Computed values

According to r2SCAN with HSE06 band edges, Ni_Cu in CuAlCl₄ in P4̄2c, tetragonal has an emission width at 300 K (electron capture at charge +1) of 0.33 eV.